[SevenNet-l3i5 (machine-learned potential)] Mg2Zn2SnPbO8 (C2/m), on the lattice of Mg2Zn2SnGeO8: lowest ω_opt(Γ) (< 0 if imaginary) = 78.44 cm^-1
[MACE-MPA-0 (machine-learned potential)] UZr2O6 (uranium zirconium oxide) (C2/m): atomic volume = 14.7 Å³/atom
[r2SCAN] Cr4P3 (chromium phosphide) (C2/m): density of states at the Fermi level = 0.44 per eV per atom
[r2SCAN] AuTi5N4 (gold titanium nitride) (R-3m): formation energy = -1.65 eV per atom
[SevenNet-0 (machine-learned potential)] CaPbTi2O6 (calcium lead titanium oxide) (Amm2), Vac_O⁰ (site 3 of 4), relative to the pure elements, supercell of 30 atoms: formation energy E_f = 5.41 eV
[PBEsol+DMFT] Ruddlesden–Popper Sr3V2O7 (I4/mmm): maximum PM-phase persistent d-shell moment = 0.485 μ_B, maximum instantaneous local moment of a d shell = 1.577 μ_B, mass enhancement factor = 1.753
[r2SCAN] Cu-In compound Cu5In (Cmmm): spectral reflectance R(λ) at 450 nm = 47 %, spectral reflectance R(λ) at 550 nm = 60 %, spectral reflectance R(λ) at 633 nm = 88 %, spectral reflectance R(λ) at 650 nm = 91 %
[r2SCAN] Hf2ZrNiPd3As4 (Pm): Pd 4d PDOS per atom integrated over occupied states = 9.2, Pd 4d-band center vs. E_F (occupied states) = -3.74 eV, As 4s PDOS per atom integrated over occupied states = 1.5, As 4s-band center vs. E_F (occupied states) = -12.13 eV, As 4p PDOS per atom integrated over occupied states = 3.7, As 4p-band center vs. E_F (occupied states) = -4.24 eV